Zn3SiGe2N6 in C2/m
functional: DFT (PBEsol)
unit cell volume: 220.8 Å³
number of formula units Z: 2

Fe5Co in P2/m
functional: r2SCAN+rVV10
cell volume: 68.42 Å³
number of formula units Z: 1